Calculated properties

crystal; space group; functional; result
Sc3Pt2Au3; P-62m, no. 189; r²SCAN; "mean Bader charge (Sc) 1.71 e; mean Bader charge (Pt) -1.44 e; mean Bader charge (Au) -0.75 e"
Na3Li3Mn2(CO3)2(PO4)2; P1, no. 1; r²SCAN+U; "mean Bader charge (Na) 0.89 e; mean Bader charge (Li) 0.91 e; mean Bader charge (Mn) 1.57 e; mean Bader charge (C) 2.35 e; mean Bader charge (P) 3.86 e; mean Bader charge (O) -1.50 e"